Calculations on La3PdAg (space group C2/m) with r²SCAN yield a density of states at the Fermi energy of 0.96 per eV per atom. Calculations on monoclinic Cu3Mg2Pd4 (space group C2/m) with r²SCAN yield a density of states at the Fermi energy of 0.28 per eV per atom. With r2SCAN+rVV10, we obtain for Ba5GaBr5 (space group C2/m) a density of states at the Fermi energy of 0.22 per eV per atom. With r²SCAN, we obtain for rhombohedral IMo3S3 (space group R-3) a density of states at the Fermi energy of 0.58 per eV per atom. With r²SCAN, we obtain for tetragonal CuIr2Ti (space group P4/mmm) a density of states at the Fermi energy of 0.76 per eV per atom. With r²SCAN, we obtain for triclinic BFeMn (space group P-1) a density of states at the Fermi energy of 0.39 per eV per atom. With r²SCAN, we obtain for tetragonal Au4La5Zn (space group P4/mmm) a density of states at the Fermi energy of 0.78 per eV per atom. With r2SCAN+rVV10, we obtain for BaSr2SnN (space group P4/mmm) a density of states at the Fermi energy of 0.70 per eV per atom. Calculations on MgIn2Ge (space group P4/mmm) with r²SCAN yield a density of states at the Fermi energy of 0.42 per eV per atom. Calculations on tetragonal GaMg3Sr4 (space group P4/mmm) with r²SCAN yield a density of states at the Fermi energy of 0.75 per eV per atom. With r²SCAN, we obtain for tetragonal CuGa3Y (space group I4mm) a density of states at the Fermi energy of 0.24 per eV per atom. Calculations on orthorhombic Cr4HfZr (space group F222) with r²SCAN yield a density of states at the Fermi energy of 0.47 per eV per atom. With r²SCAN, we obtain for DyZnAl (space group P63/mmc) a density of states at the Fermi energy of 0.61 per eV per atom. Calculations on orthorhombic AlNb6Sn (space group Amm2) with r²SCAN yield a density of states at the Fermi energy of 0.52 per eV per atom. Calculations on orthorhombic FeGa3Hf4 (space group Pmm2) with r²SCAN yield a density of states at the Fermi energy of 0.61 per eV per atom. With r²SCAN, we obtain for tetragonal CuMoPt2 (space group P4/mmm) a density of states at the Fermi energy of 0.52 per eV per atom. With r2SCAN+rVV10, we obtain for cubic Bi4GaIn3 (space group P-43m) a density of states at the Fermi energy of 0.55 per eV per atom. Calculations on tetragonal AuIn8Y2 (space group P4/mmm) with r²SCAN yield a density of states at the Fermi energy of 0.38 per eV per atom. Calculations on orthorhombic In2SiSr8 (space group Immm) with r²SCAN yield a density of states at the Fermi energy of 0.26 per eV per atom. With r²SCAN, we obtain for tetragonal BiMg5Sn4 (space group P4/mmm) a density of states at the Fermi energy of 0.37 per eV per atom. With r²SCAN, we obtain for rhombohedral AuGaIn2 (space group R3m) a density of states at the Fermi energy of 0.34 per eV per atom. Calculations on tetragonal Ba2PPt5 (space group I4mm) with r²SCAN yield a density of states at the Fermi energy of 0.19 per eV per atom. With r²SCAN, we obtain for Ca6MgNi2 (space group Immm) a density of states at the Fermi energy of 0.74 per eV per atom. With r²SCAN, we obtain for orthorhombic BaIrSi (space group Cmce) a density of states at the Fermi energy of 0.36 per eV per atom. With r²SCAN, we obtain for monoclinic AlAu3 (space group C2/m) a density of states at the Fermi energy of 0.25 per eV per atom. Calculations on hexagonal AuGeSc (space group P63mc) with r²SCAN yield a density of states at the Fermi energy of 0.14 per eV per atom. With r²SCAN, we obtain for orthorhombic Ni5Sr2Zn5 (space group Pmmm) a density of states at the Fermi energy of 0.44 per eV per atom. Calculations on La3Pt4Sn4 (space group Immm) with r²SCAN yield a density of states at the Fermi energy of 0.56 per eV per atom. Calculations on hexagonal Ni3RhTi3 (space group P63/m) with r²SCAN yield a density of states at the Fermi energy of 0.76 per eV per atom. With r²SCAN, we obtain for Mn2CoSi (space group Pmmm) a density of states at the Fermi energy of 0.40 per eV per atom. With r²SCAN, we obtain for tetragonal BaCa2PtSr (space group P4/mmm) a density of states at the Fermi energy of 0.63 per eV per atom. With r²SCAN, we obtain for hexagonal B2Co3Nb (space group P6/mmm) a density of states at the Fermi energy of 0.44 per eV per atom.